Simulation summary

Sn3Se2S2O2, nanosheet / r2SCAN+D3(BJ) / mixing energy relative to isostructural Sn3Se4S2 and Sn3S2O4 sheets: 29.02 meV/atom